DFT results

Crystal & Space group & Method & Band centre from the valence band top (filled shells, I 5p) [eV] \\
\hline
Ba3EuI8 & I4/mmm, no. 139 & r2SCAN+rVV10 & -3.40 \\